Computed values

La2GaBi (Cmcm) | r²SCAN+rVV10 | R(450 nm) 44 % | R(550 nm) 42 % | R(633 nm) 43 % | R(650 nm) 44 %